DFT results

- Pd2Ba6N (P21/c, monoclinic): r2SCAN meta-GGA magnetisation 0.011 T
- Pt4AlGa3Ge4 (P-43m): r2SCAN meta-GGA formation energy -0.53 eV/atom
- Al5Co6Cr (Cmmm, orthorhombic): r2SCAN meta-GGA log moment slope with log volume 1.99, hydrostatic bulk modulus 184 GPa
- UOs2 (P63/mmc), (10-10) surface, 4.7 Å film: optPBE-vdW (remark: doubtful: it includes the strain energy of another functional's geometry) surface energy 2.56 J/m2
- KBiSTe (R3m): GGA-PBEsol static dielectric constant 31.5
- Al9Pt2Sr3 (Immm, orthorhombic): r2SCAN meta-GGA states at the Fermi level 0.39 per eV per atom
- In3Cd3Zr2 (Pmmm, orthorhombic): r2SCAN meta-GGA shear modulus 52 GPa, Young's modulus 130 GPa
- Pd4RuSc5 (P4/mmm, tetragonal), (110)-oriented surface, film thickness 4.6 Å: r2SCAN+SOC work function 3.57 eV